Formula	Space group	Case	Theory	Remark	Average distance from the dopant site to its 4 nearest neighbors [Å]
orthorhombic ZnCd₅Se₅Te	Pmm2	In incorporated on the Cd sublattice (site 5 of 5), substitution level 1/10	r²SCAN	doubtful: the k-mesh, or the interpolation on it, may be too coarse	2.740